Pb5Bi2Se2S6 [P-3m1] / r²SCAN+rVV10 / mean Bader atomic volume of lead 24.2 Å³ / mean Bader atomic volume of bismuth 23.9 Å³ / mean Bader atomic volume of selenium 33.6 Å³ / mean Bader atomic volume of sulfur 27.7 Å³
Y3Se2S2 [C2/m] / r²SCAN+rVV10 / n(Y 4d) per atom summed over filled states 1.9 / n(Se 4p) per atom summed over filled states 4.6 / Se 4p-band center vs. EF (occupied states) -3.71 eV / n(S 3p) per atom summed over filled states 4.7 / S 3p-band center vs. EF (occupied states) -4.86 eV
GaZn6AuBa2 [C2/m] / r2SCAN meta-GGA / 400–700 nm absorption cross section per volume of a sphere in water in the small-particle limit 15 μm²/μm³ / 700–1350 nm absorption cross section per volume of a sphere in water in the small-particle limit 4.5 μm²/μm³
ZnPtIrZr [I-4m2] / DFT (PBEsol) / formation enthalpy -0.8 eV atom⁻¹
rock-salt sodium hydride (001) surface, 14.3 Å film / r2SCAN meta-GGA (remark: doubtful) / distance between the top and bottom atomic planes of the slab 11.93 Å / shortest interatomic distance 2.360 Å
Mn2B2Si [Cmmm], -0.8% biaxial strain in the (001) plane / r2SCAN meta-GGA / D(E) averaged from about 0.2 eV below to about 0.2 eV above EF 0.348 states/eV per atom / strain energy Es 2.335 meV/atom / average in-plane stress (tensile positive) -5.666 GPa
wurtzite-derived Zn2PN3, paired N-on-P and P-on-N antisites, charge: 0 / r2SCAN meta-GGA / swap energy ΔE_swap for two nearby atoms 7.73 eV
CoYSrO4 [Cmcm] / HSE06 hybrid DFT / computed direct gap Eg^dir 2.75 eV / computed band gap in the presence of spin-orbit coupling 2.72 eV
B2 AlSc / r2SCAN meta-GGA / formation enthalpy -0.5 eV atom⁻¹
half-Heusler BiMgLi / r²SCAN+rVV10 / energy above the hull (EAH) 0.0 meV/atom / cohesive energy Ec 2.52 eV atom⁻¹ / mass density 5.19 g cm⁻³ / formation energy per atom including spin-orbit coupling -0.501 eV atom⁻¹
Sr4SnRuO8 [P4/mmm] / r2SCAN meta-GGA / unscreened Drude plasma energy 1.70 eV / unscreened plasma energy (minimum over polarisation directions) 0.02 eV / lowest plasmon energy ħω_pl 0.98 eV / interband threshold energy Eib 2.24 eV / above-plasmon transparency window width 1.26 eV / percentage of solar radiation absorbed by an opaque slab 83 %
YBr3 (yttrium bromide) [R-3] / r²SCAN+rVV10 / layer exfoliation energy 10.3 meV/Å² / energy of exfoliation 56 meV/atom / single-layer ionization energy (IE) 7.90 eV / 1L electron affinity 3.33 eV / overall nucleus-to-nucleus thickness of the 2D sheet 3.19 Å
chalcopyrite CuGaTe2 [I-42d], on the r2SCAN+rVV10 structure / B3LYP / computed energy band gap 1.6 eV [experiment: band gap 1.24 eV (300 K, p-type)]
In3IrSc4 [P4/mmm] / r2SCAN meta-GGA / n(In 5p) per atom summed over filled states 2.5 / In 5p-band center vs. EF (occupied states) -2.59 eV
Yb2CaSbBr3 [P4/mmm], 121Sb Mössbauer parameters / r²SCAN+rVV10 / Sb Mössbauer shift δ (w.r.t. InSb) 1.87 mm/s / eQV_zz(Sb) 0.00 mm/s / Sb-site Vzz -0.005 ×10²¹ V/m² / EFG asymmetry (Sb) 0.00
La2Ir3AuGe4 [P-4m2] / r2SCAN meta-GGA / g(EF) 0.48 per eV per atom